With DFT (r2SCAN), we obtain for MgPd2Al in P4/mmm a C11 of 163 GPa, a C12 of 113 GPa, a C13 of 112 GPa, a C33 of 138 GPa, a C44 of 76.4 GPa and a C66 of 68.2 GPa. Calculations on Sc6ZnAl3 in P21/m with DFT (r2SCAN) yield a C44 of 40.8 GPa, a C55 of 29.6 GPa, a C66 of 48.8 GPa, a C15 of -14.8 GPa, a C25 of 10.2 GPa and a C35 of 3.6 GPa. Calculations on CoSb2S2O4F12 in P-1 with r2SCAN+U+rVV10 yield a C44 of 5.2 GPa, a C55 of 10.3 GPa, a C66 of 13.2 GPa, a C14 of -4.6 GPa, a C15 of -0.5 GPa and a C16 of -1.5 GPa. With r2SCAN+U, we obtain for CrZrNbO6 in P42nm a C11 of 274 GPa, a C12 of 190 GPa, a C13 of 154 GPa, a C33 of 453 GPa, a C44 of 102 GPa and a C66 of 209 GPa. Calculations on Sr2Ga2SiO7 in P21 with DFT (r2SCAN) yield a C44 of 61.2 GPa, a C55 of 40.5 GPa, a C66 of 39.4 GPa, a C15 of -0.1 GPa, a C25 of 3.1 GPa and a C35 of -2.6 GPa. Calculations on BaAg2SiTeSe3 in P1 with r2SCAN+rVV10 yield a C45 of 1.8 GPa, a C46 of 1.1 GPa and a C56 of -4.7 GPa. With DFT (r2SCAN), we obtain for SrCa2Mg in P4mm a C11 of 30.6 GPa, a C12 of 9.9 GPa, a C13 of 16.9 GPa, a C33 of 22.3 GPa, a C44 of 17.5 GPa and a C66 of 15.1 GPa. With r2SCAN+rVV10, we obtain for Nb7S12 in C2/m a C44 of 10.4 GPa, a C55 of 10.3 GPa, a C66 of 72.2 GPa, a C15 of 0.3 GPa, a C25 of -0.2 GPa and a C35 of 0.7 GPa. With r2SCAN+rVV10, we obtain for AgIBr in P-1 a C45 of 2.5 GPa, a C46 of -1.6 GPa and a C56 of -2.5 GPa. With r2SCAN+U, we obtain for quadruple perovskite HoCu3Fe4O12 a C11 of 345 GPa, a C12 of 146 GPa and a C44 of 104 GPa. Calculations on Ni3Co3Te8 in R-3m with DFT (r2SCAN) yield a C11 of 141 GPa, a C12 of 59.9 GPa, a C13 of 66.4 GPa, a C33 of 137 GPa, a C44 of 41.1 GPa and a C14 of -4.5 GPa. With DFT (r2SCAN), we obtain for Y2CTe in R-3m a C11 of 164 GPa, a C12 of 51.9 GPa, a C13 of 51.7 GPa, a C33 of 179 GPa, a C44 of 65.0 GPa and a C14 of 10.1 GPa. With DFT (r2SCAN), we obtain for ordered Hf0.5Zr0.5IrSb in Pm a C44 of 81.2 GPa, a C55 of 81.1 GPa, a C66 of 72.4 GPa, a C15 of 0.0 GPa, a C25 of 0.0 GPa and a C35 of 0.0 GPa. Calculations on SrLa2Rh4As4 in Pmmm with DFT (r2SCAN) yield a C11 of 146 GPa, a C12 of 58.7 GPa, a C13 of 61.8 GPa, a C22 of 180 GPa, a C23 of 90.4 GPa and a C33 of 192 GPa. Calculations on MgHf2S4 in C2/m with DFT (r2SCAN) yield a C46 of -1.0 GPa. With r2SCAN+rVV10, we obtain for PdCrTe4 in P2/m a C44 of 20.9 GPa, a C55 of 17.9 GPa, a C66 of 12.1 GPa, a C15 of -0.2 GPa, a C25 of 8.9 GPa and a C35 of -12.8 GPa. With DFT (r2SCAN), we obtain for Y2Rh2Si3 in Cmcm a C44 of 82.3 GPa, a C55 of 82.3 GPa and a C66 of 75.4 GPa. Calculations on Hf2Pd3Cu2 in C2/m with DFT (r2SCAN) yield a C44 of 102 GPa, a C55 of 63.6 GPa, a C66 of 84.7 GPa, a C15 of -14.9 GPa, a C25 of -2.4 GPa and a C35 of 16.1 GPa. Calculations on C6H7N3 in P21/c with r2SCAN+rVV10 yield a C44 of 3.2 GPa, a C55 of 9.0 GPa, a C66 of 1.2 GPa, a C15 of 1.8 GPa, a C25 of -1.3 GPa and a C35 of 7.5 GPa. With DFT (r2SCAN), we obtain for CaZnZr2N4 in Cmcm a C44 of 85.0 GPa, a C55 of 103 GPa and a C66 of 73.8 GPa. Calculations on Ca(HSeO3)2·H2O in P-1 with DFT (r2SCAN) yield a C24 of 2.8 GPa, a C25 of -5.1 GPa, a C26 of -1.2 GPa, a C34 of 5.5 GPa, a C35 of 0.2 GPa and a C36 of -1.1 GPa. With DFT (r2SCAN), we obtain for magnesium chromate(VI) in Cmcm a C11 of 212 GPa, a C12 of 50.9 GPa, a C13 of 51.1 GPa, a C22 of 118 GPa, a C23 of 27.6 GPa and a C33 of 102 GPa. With r2SCAN+rVV10, we obtain for K4CdAs2 in R-3m a C11 of 30.2 GPa, a C12 of 10.2 GPa, a C13 of 8.1 GPa, a C33 of 41.1 GPa, a C44 of 4.7 GPa and a C14 of -1.3 GPa. With DFT (r2SCAN), we obtain for ordered GeSe0.8S0.2 in C2/m a C44 of 43.6 GPa, a C55 of 56.5 GPa, a C66 of 72.5 GPa, a C15 of -8.5 GPa, a C25 of -18.2 GPa and a C35 of 27.6 GPa.